DyCu3Mn4O12 (Im-3)
functional: r²SCAN+U
remark: 4f levels left out
net non-4f magnetic moment: 10.00 μB per formula unit
non-4f contribution to the magnetisation: 0.61 T
P(E_F) in % without 4f magnetic moments: 100

Sm2Co17H3 (R-3m)
functional: r2SCAN meta-GGA
net non-4f magnetic moment: 27.37 μB per formula unit
non-4f contribution to the magnetisation: 1.30 T
P(E_F) in % without 4f magnetic moments: -63

Pr4CoBr5 (C2/m)
functional: r²SCAN+rVV10
net non-4f magnetic moment: 0.00 μB per formula unit